DFT results

With DFT (r2SCAN), we obtain for tetragonal Ni$_{4}$Ca$_{2}$Ge$_{3}$P in P$\bar{4}$m2, no. 115 a mean atomic volume of 15.8 A^3/atom.

Calculations on vacancy-ordered double perovskite Cs2WCl6 in Fm-3m with r2SCAN+rVV10 yield a ΔE$_{f}$ of -1.78 eV per atom. Experimentally, it has a formation enthalpy of -1446 kJ/mol (298 K, combustion calorimetry).

Calculations on an O vacancy in triclinic MoPr$_{2}$B$_{2}$O$_{9}$ in P$\bar{1}$, no. 2 (2i site at (0.36, 0.06, 0.38)) with r2SCAN with HSE06 band edges (remark: further charges may be stable) yield a zero-phonon transition energy for electron capture by the q = +2 defect of 2.76 eV, a lattice reorganization energy λ (e⁻ capture, initial q = +2) of 1.35 eV, a mean energy of the phonons coupled to electron capture by a center of charge +2 of 55 meV, a classical CC-diagram barrier to nonradiative electron trapping by a defect of charge +2 of 0.37 eV, a PL peak position for radiative electron capture by the +2 charge state of 1.42 eV and a luminescence band width at 300 K for capture of an electron by the defect with charge +2 of 0.72 eV.

Calculations on orthorhombic RuNb$_{2}$Ta$_{3}$ in Imma, no. 74 with DFT (r2SCAN) yield a mean formation energy of a set of vacancies of 3.24 eV.

With DFT (r2SCAN), we obtain for HfTiFe in Imma a bulk modulus B of 123 GPa.

With r2SCAN+rVV10, we obtain for P4132 Nb3Al2C(100) on I-42d CuAlTe2(110) a shortest nearest-neighbour distance across the interface of 1.91 angstrom and a potential step due to the interface dipole of -0.48 eV.

With WC, we obtain for orthorhombic PdPt$_{2}$Fe in Pmmm, no. 47 (cell parameters taken from FePt$_{2}$Ni) a net spin moment of 0.86 Bohr magnetons per atom.

Calculations on tetragonal AuCoSr$_{4}$ in P4/mmm, no. 123 with DFT (r2SCAN) yield a softest optical mode frequency at q = 0 (negative if unstable) of 24.99 cm⁻¹.